DFT results

| Compound | Space group | Functional | Result |
|---|---|---|---|
| Rb3CeU2Te6 | C2/m | r2SCAN+rVV10 | nearest neighbours (U–Te) 3.20 Å; nearest neighbours (Ce–Te) 3.22 Å; nearest neighbours (Rb–Te) 3.63 Å |
| RuTeSe | P21/c | r2SCAN | field gradient Vzz (Ru) -4.09 ×10²¹ V/m²; field gradient's asymmetry (Ru) 0.85; quadrupole coupling size (Ru) 45.5 MHz; highest NQR line (Ru) 12.3 MHz; field gradient Vzz (Te) 43.4 ×10²¹ V/m²; field gradient's asymmetry (Te) 0.30 |